Cd2OS (space group Cmc21) | r²SCAN | main component Vzz of the EFG tensor at O: -1.09 ×10²¹ V/m² | ηQ(O): 0.16 | magnitude of the O quadrupole coupling constant: 0.678 MHz | highest-frequency O NQR line: 0.202 MHz | main component Vzz of the EFG tensor at S: 3.14 ×10²¹ V/m² | ηQ(S): 0.41
Al2Ge2PSr2 (space group C2/m, no. 12) | r²SCAN | main component Vzz of the EFG tensor at Sr: 6.32 ×10²¹ V/m² | ηQ(Sr): 0.10 | magnitude of the Sr quadrupole coupling constant: 46.6 MHz | highest-frequency Sr NQR line: 7.76 MHz | main component Vzz of the EFG tensor at Al: -0.45 ×10²¹ V/m² | ηQ(Al): 0.85
Hf2(AsO4)2(SO4) (space group Cc) | r²SCAN | main component Vzz of the EFG tensor at S: 1.07 ×10²¹ V/m² | ηQ(S): 0.81 | magnitude of the S quadrupole coupling constant: 1.80 MHz | highest-frequency S NQR line: 0.996 MHz
Al7Ga12Mg (space group R-3, no. 148) | r²SCAN | main component Vzz of the EFG tensor at Mg: -0.53 ×10²¹ V/m² | ηQ(Mg): 0.00 | magnitude of the Mg quadrupole coupling constant: 2.57 MHz | highest-frequency Mg NQR line: 0.771 MHz
double perovskite LiO6OsSm2 | r²SCAN | main component Vzz of the EFG tensor at Li: -0.077 ×10²¹ V/m² | ηQ(Li): 0.64 | magnitude of the Li quadrupole coupling constant: 0.074 MHz | highest-frequency Li NQR line: 0.040 MHz
NiIrSi2 (space group Pmm2) | r²SCAN | main component Vzz of the EFG tensor at Ni: 2.42 ×10²¹ V/m² | ηQ(Ni): 0.93 | magnitude of the Ni quadrupole coupling constant: 9.49 MHz | highest-frequency Ni NQR line: 5.39 MHz
AuCoNa4O5 (space group Cmcm, no. 63) | r2SCAN+U | main component Vzz of the EFG tensor at Co: 14.9 ×10²¹ V/m² | ηQ(Co): 0.07 | magnitude of the Co quadrupole coupling constant: 151 MHz | highest-frequency Co NQR line: 32.3 MHz
F6K3Na2Tl (space group C2/m, no. 12) | r²SCAN | main component Vzz of the EFG tensor at Na: 0.53 ×10²¹ V/m² | ηQ(Na): 0.87 | magnitude of the Na quadrupole coupling constant: 1.33 MHz | highest-frequency Na NQR line: 0.745 MHz | main component Vzz of the EFG tensor at Tl: -7.77 ×10²¹ V/m² | ηQ(Tl): 0.63
C18H34Ge4S2 (space group P-1, no. 2) | r2SCAN+rVV10 | main component Vzz of the EFG tensor at S: 16.9 ×10²¹ V/m² | ηQ(S): 0.54 | magnitude of the S quadrupole coupling constant: 28.3 MHz | highest-frequency S NQR line: 14.8 MHz
CaYCuS3 (space group Pnma) | r²SCAN | main component Vzz of the EFG tensor at Ca: -0.97 ×10²¹ V/m² | ηQ(Ca): 0.46 | magnitude of the Ca quadrupole coupling constant: 0.955 MHz | highest-frequency Ca NQR line: 0.200 MHz | main component Vzz of the EFG tensor at Y: 2.47 ×10²¹ V/m² | ηQ(Y): 0.34
RuSnU (space group P-62m, no. 189) | r²SCAN | main component Vzz of the EFG tensor at Sn: -8.86 ×10²¹ V/m² | ηQ(Sn): 0.12
Ag2Ba2In (space group P4/mbm, no. 127) | r²SCAN | main component Vzz of the EFG tensor at Ba: -3.80 ×10²¹ V/m² | ηQ(Ba): 0.99 | magnitude of the Ba quadrupole coupling constant: 21.7 MHz | highest-frequency Ba NQR line: 12.5 MHz | main component Vzz of the EFG tensor at Ag: 10.3 ×10²¹ V/m² | ηQ(Ag): 0.28
CuNi2W (space group P4/mmm, no. 123) | r²SCAN | main component Vzz of the EFG tensor at W: 4.53 ×10²¹ V/m² | ηQ(W): 0.00 | main component Vzz of the EFG tensor at Ni: -0.22 ×10²¹ V/m² | ηQ(Ni): 0.00 | magnitude of the Ni quadrupole coupling constant: 0.871 MHz | highest-frequency Ni NQR line: 0.436 MHz
BaCl6Sn (space group Cc, no. 9) | r2SCAN+rVV10 | main component Vzz of the EFG tensor at Ba: 4.99 ×10²¹ V/m² | ηQ(Ba): 0.40 | magnitude of the Ba quadrupole coupling constant: 28.5 MHz | highest-frequency Ba NQR line: 14.6 MHz | main component Vzz of the EFG tensor at Sn: 3.08 ×10²¹ V/m² | ηQ(Sn): 0.39
PbRb4S12U3 (space group Im-3m, no. 229) | r2SCAN+rVV10 | main component Vzz of the EFG tensor at Rb: 0.88 ×10²¹ V/m² | ηQ(Rb): 0.00 | magnitude of the Rb quadrupole coupling constant: 2.83 MHz | highest-frequency Rb NQR line: 1.42 MHz | main component Vzz of the EFG tensor at Pb: 0.00 ×10²¹ V/m²
Cu4PaPd (space group F-43m, no. 216) | r²SCAN | main component Vzz of the EFG tensor at Pa: 0.00 ×10²¹ V/m² | main component Vzz of the EFG tensor at Pd: 0.00 ×10²¹ V/m² | main component Vzz of the EFG tensor at Cu: -4.30 ×10²¹ V/m² | ηQ(Cu): 0.00 | magnitude of the Cu quadrupole coupling constant: 22.9 MHz | highest-frequency Cu NQR line: 11.4 MHz
AsSeZr (space group P4/nmm, no. 129) | r²SCAN | main component Vzz of the EFG tensor at Zr: -3.76 ×10²¹ V/m² | ηQ(Zr): 0.00 | magnitude of the Zr quadrupole coupling constant: 16.0 MHz | highest-frequency Zr NQR line: 4.80 MHz | main component Vzz of the EFG tensor at As: -17.4 ×10²¹ V/m² | ηQ(As): 0.00
Hg2Rh (space group P4/mmm, no. 123) | r²SCAN | main component Vzz of the EFG tensor at Rh: -5.92 ×10²¹ V/m² | ηQ(Rh): 0.00
AlCa3In (space group Cmcm, no. 63) | r²SCAN | main component Vzz of the EFG tensor at In: -1.97 ×10²¹ V/m² | ηQ(In): 0.10 | magnitude of the In quadrupole coupling constant: 36.8 MHz | highest-frequency In NQR line: 6.12 MHz | main component Vzz of the EFG tensor at Al: -0.51 ×10²¹ V/m² | ηQ(Al): 0.08
AgAs3Pt4Sr2 (space group P-4m2, no. 115) | r²SCAN | main component Vzz of the EFG tensor at Sr: 0.46 ×10²¹ V/m² | ηQ(Sr): 0.84 | magnitude of the Sr quadrupole coupling constant: 3.36 MHz | highest-frequency Sr NQR line: 0.527 MHz | main component Vzz of the EFG tensor at Ag: 3.50 ×10²¹ V/m² | ηQ(Ag): 0.00
Y3Fe2Ge7 (space group Cmmm) | r²SCAN | main component Vzz of the EFG tensor at Fe: 1.05 ×10²¹ V/m² | ηQ(Fe): 0.20
Dy3InN (space group Pm-3m) | r²SCAN | main component Vzz of the EFG tensor at In: 0.00 ×10²¹ V/m² | main component Vzz of the EFG tensor at N: 0.00 ×10²¹ V/m²
Br2Cl2In2Sn (space group C2/m, no. 12) | r2SCAN+rVV10 | main component Vzz of the EFG tensor at In: 4.39 ×10²¹ V/m² | ηQ(In): 0.55 | magnitude of the In quadrupole coupling constant: 82.0 MHz | highest-frequency In NQR line: 13.3 MHz | main component Vzz of the EFG tensor at Sn: 3.35 ×10²¹ V/m² | ηQ(Sn): 0.73
C6H6BiCl4N3 (space group P-1, no. 2) | r2SCAN+rVV10 | main component Vzz of the EFG tensor at Bi: 18.9 ×10²¹ V/m² | ηQ(Bi): 0.72 | magnitude of the Bi quadrupole coupling constant: 193 MHz | highest-frequency Bi NQR line: 30.7 MHz